[r²SCAN+rVV10] amorphous 49.2Bi2O3-30.5WO3-10.2Nb2O5-10.2Ta2O5 (mol%) (remark: a learned potential made the glass): density ρ = 7.515 g/cc, E-modulus = 54.958 GPa, ⟨CN_cation⟩ = 5.608, mean bond distance = 2.156 angstrom, formation energy per atom (E_form) = -2.040 eV/atom
[DFT-r2SCAN] amorphous Co86Nb14 (remark: a learned potential made the glass; some cells are partly ordered): density ρ = 8.91 g/cc
[DFT-r2SCAN] Pd5TaTe2 (No. 139): density ρ = 10.17 g/cc, E_compound − E_competing phases = 2 meV per atom, cohesive energy per atom = 4.56 eV/atom, D(EF) = 0.25 per eV per atom
[r²SCAN+U] MnSr2F6 (No. 136): density ρ = 3.71 g/cc